Simulation summary

compound; space group; system; functional; result
Gd2FeNi; P63/mmc, No. 194; -; r²SCAN; "density 7.54 g/cm³; energy above competing phases 63 meV/atom; cohesive energy 4.44 eV/atom; states at Fermi level 0.72 per eV per atom"
inverse perovskite Ba3GeO; Pnma, No. 62; -; r²SCAN+rVV10; "density 5.45 g/cm³; energy above competing phases -33 meV/atom; cohesive energy 4.27 eV/atom"
Zr3PtPdNiSi3; P-62m, No. 189; -; r²SCAN; "density 8.133 g/cm³; mean distance to the nearest neighbour 2.550 Å; lattice constant a 6.639 Å; lattice constant c 7.682 Å; mean distance from the Si site to its 12 nearest neighbours 2.825 Å"
PdGa; Pnma, No. 62; spin-restricted; r²SCAN; "density 9.35 g/cm³; cohesive energy 4.03 eV/atom; states at Fermi level 0.388 per eV per atom"